First-principles data

DFT (r2SCAN) gives Y5Sc5Sn6 (space group Amm2) a DOS at the Fermi level of 0.51 per eV per atom.
DFT (r2SCAN) gives Sr3AuSn3 (space group C2/m) an elastic stiffness constant C46 of 2.0 GPa.
r2SCAN+rVV10 predicts that C10H18O3 (space group P-1) has an elastic stiffness constant C44 of 2.8 GPa, an elastic stiffness constant C55 of 5.8 GPa, an elastic stiffness constant C66 of 6.6 GPa, an elastic stiffness constant C14 of -1.9 GPa, an elastic stiffness constant C15 of -1.4 GPa and an elastic stiffness constant C16 of -0.6 GPa.
DFT (r2SCAN) predicts that the Ti3Ru4Zn (01-12) surface (space group R-3m) (TiZn-terminated, with 2 Ru beneath) has a work function φ of 3.98 eV.
hybrid DFT (HSE06) predicts that Ti2Se3Te (space group P3m1) has a calculated direct gap Eg,dir of 0.785 eV.
DFT (r2SCAN) gives CaBiO3 (space group R-3) a dNN(Bi–O) of 2.24 Å and a dNN(Ca–O) of 2.34 Å.
DFT (r2SCAN) gives BaIrRhO6 (space group P312) (remark: doubtful) a distance from iridium to the closest atom in its first coordination shell of 1.928 Å and a longest Ir–neighbour distance in the first coordination sphere of 1.928 Å.
DFT (r2SCAN) predicts that CsVTe2 (space group C2/c) has a mean V–neighbor distance (4 nearest neighbors) of 2.629 Å.
r2SCAN+U predicts that CoSnO3 (space group R-3) (at 600 K) has a lattice thermal conductivity κL of an individual 100 nm crystallite along the a axis of 3.8 W/mK, a κL ∥ b (within one 100 nm grain) of 3.8 W/mK and a lattice thermal conductivity κL of an individual 100 nm crystallite along the c axis of 3.2 W/mK.
r2SCAN+rVV10 predicts that NdSb3Se6 (space group P21/m) (remark: 4f moments left out) has a net magnetization of 0.00 μB/atom.
DFT (r2SCAN) gives MgNiAl4 (space group Pmma) an RMS Fermi velocity vF,rms of 7.61 10⁵ m/s, an ωp (E ∥ a) of 4.38 eV, an ωp (E ∥ b) of 5.60 eV and a plasma energy along the c direction of 5.11 eV.
DFT (r2SCAN) gives wolframite-type ScNbO4 (space group P2/c) a self-trapped electron level depth of 1.18 eV, a self-trapping energy of the electron polaron of 0.40 eV and an energy level below the CBM of an electron self-trapped on Nb of 1.18 eV.
r2SCAN+rVV10 gives Pd(NO3)2·2H2O (space group P21/c) an energy above the hull (EAH) of 5 meV per atom, a cohesive energy per atom of 3.73 eV atom⁻¹ and a ρ of 3.03 g cm⁻³.
DFT (r2SCAN) gives Cr2Rh2N (space group R-3m) a DOS at the Fermi level of 0.71 per eV per atom.
DFT (r2SCAN) gives Sr7In3N2 (space group Cmmm) a mean atomic volume of 30.0 Å^3/atom.
DFT (r2SCAN) gives Y2Pd21Si6 (space group Fm-3m) an Y 4d PDOS at EF (states/eV/Y atom) of 0.42, a Pd 4d PDOS at EF (states/eV/Pd atom) of 0.29 and a Si 3p PDOS at EF (states/eV/Si atom) of 0.54.
hybrid DFT (HSE06) predicts that Tl2GeAs2S6 (space group P-3) has a calculated lowest direct bandgap of 1.47 eV, a calculated fundamental gap including spin–orbit effects of 1.30 eV and a calculated direct gap Eg,dir with spin-orbit coupling included of 1.45 eV.
DFT (r2SCAN) gives Ir2Ga2Sn (space group P63/mmc) a mean atomic volume of 17.9 Å^3/atom.
DFT (r2SCAN) predicts that Ti2NiP2 (space group P63/mmc) has a bulk modulus B0 of 166 GPa.
r2SCAN with HSE06 band edges gives the Zn_i defect in zinc-blende ZnSe (under the most favorable growth conditions for the defect) (remark: further charges may be stable) a defect formation energy ΔHD,q (q = +2, EF = EV) of -0.74 eV, a defect formation energy ΔHD,q (q = +1, EF = EV) of 1.22 eV and a defect formation energy ΔHD,q (q = 0, EF = EV) of 3.10 eV.
DFT (r2SCAN) predicts that Ba8Sr7Ca8EuMo8O48 (space group P1) (remark: the magnetic order is undecided) has a max. atomic moment of 6.57 μ_B, a net magnetization of 0.07 T and an energy advantage of parallel spin alignment over the best alternative arrangement of 0.0 meV per magnetic atom.
DFT (r2SCAN) gives a CaGe2/F-terminated diamond(111) stack an energy per unit interface area of -5.67 J/m².
vdW-DF-cx predicts that Cd2YBiO6 (space group R3) has a mean atomic volume of 14.1 Å^3/atom.
DFT (r2SCAN) predicts that beta-Si3N4 (space group P63/m) has a Fröhlich coupling constant α for electrons of 1.05, an electron polaron binding energy of 129 meV, a m*_pol (electron) of 0.65 m0, a hole Fröhlich coupling constant of 1.36, an E_bind of the hole polaron of 168 meV and a polaron-renormalised hole mass of 1.4 m0.